Computed values

Co3Ir (space group P-6m2)
functional: r2SCAN
average QTAIM atomic volume of Co: 10.9 Å³
average QTAIM atomic volume of Ir: 14.9 Å³

RhCr5V6 (space group Immm, orthorhombic)
functional: r2SCAN
average QTAIM atomic volume of V: 11.1 Å³
average QTAIM atomic volume of Cr: 13.6 Å³
average QTAIM atomic volume of Rh: 19.5 Å³

InMg16La2 (space group R3m, rhombohedral)
functional: r2SCAN
average QTAIM atomic volume of La: 30.5 Å³
average QTAIM atomic volume of Mg: 14.9 Å³
average QTAIM atomic volume of In: 46.6 Å³

Al3Sr2Si (space group R-3m, rhombohedral)
functional: r2SCAN
average QTAIM atomic volume of Sr: 18.9 Å³
average QTAIM atomic volume of Al: 22.1 Å³
average QTAIM atomic volume of Si: 30.3 Å³

Cs2KNpCl6 (space group R-3m)
functional: r2SCAN+U
average QTAIM atomic volume of Cs: 44.7 Å³
average QTAIM atomic volume of K: 19.6 Å³
average QTAIM atomic volume of Np: 20.6 Å³
average QTAIM atomic volume of Cl: 38.8 Å³

Zr3Ni5 (space group P4/mmm)
functional: r2SCAN
average QTAIM atomic volume of Zr: 13.5 Å³
average QTAIM atomic volume of Ni: 15.6 Å³

Cu2SbF8 (space group C2/m)
functional: r2SCAN+U
average QTAIM atomic volume of Cu: 11.1 Å³
average QTAIM atomic volume of Sb: 8.3 Å³
average QTAIM atomic volume of F: 14.3 Å³

Zn23Lu6 (space group Fm-3m, cubic)
functional: r2SCAN
average QTAIM atomic volume of Lu: 17.3 Å³
average QTAIM atomic volume of Zn: 16.1 Å³

In3MgSr2 (space group Cm, monoclinic)
functional: r2SCAN
average QTAIM atomic volume of Sr: 22.2 Å³
average QTAIM atomic volume of Mg: 11.8 Å³
average QTAIM atomic volume of In: 41.5 Å³